Calculated properties

AgS2Y in P-3m1, no. 164 was studied in r2SCAN+rVV10, where its magnetic moment per atom equals 0.0 Bohr magnetons per atom.